tetragonal IrRuTeO6 (space group P42nm, #102) / r2SCAN+rVV10 / net magnetic moment 0.0 μB per atom
cubic Bi2Ag3Cs3 (space group I-43m, #217) / DFT-r2SCAN / net magnetic moment 0.0 μB per atom
monoclinic Zr3GaTe3 (space group P21/m, #11) / DFT-PBEsol / net magnetic moment 0.0 μB per atom
orthorhombic Ga2InCa6 (space group Immm, #71) / DFT-r2SCAN / net magnetic moment 0.0 μB per atom
orthorhombic TiZr2N3 (space group Immm, #71) / DFT-r2SCAN / net magnetic moment 0.0 μB per atom
trigonal Fe2Mg5O8 (space group P-3m1, #164) / DFT-HSE06 / net magnetic moment 0.0 μB per atom
NiOF3 (space group P-1) / r2SCAN+U+rVV10 / net magnetic moment 0.0 μB per atom
monoclinic PdCoO4 (space group P21/c, #14) / r2SCAN+U / net magnetic moment 0.2 μB per atom
rhombohedral Mn2Ag2ZnO6 (space group R-3, #148) / DFT-PBEsol / net magnetic moment 0.5 μB per atom
tetragonal CsHTe (space group I4/m, #87) / r2SCAN+rVV10 / net magnetic moment 0.0 μB per atom
monoclinic YbO2F2 (space group C2/m, #12) / r2SCAN+rVV10 / net magnetic moment 0.0 μB per atom
Co5SiP2 (space group P-4m2) / r2SCAN+rVV10 / net magnetic moment 0.0 μB per atom